Computed values

HSE06 run on IrNa3Cl6 in #163 finished: computed E_g (direct) = 3.79 eV
r²SCAN+rVV10 run on Te8Se in #5 finished: theoretical density = 6.08 g/cm^3, energy relative to the most stable decomposition products = -2 meV atom⁻¹, cohesive energy E_c = 2.53 eV/atom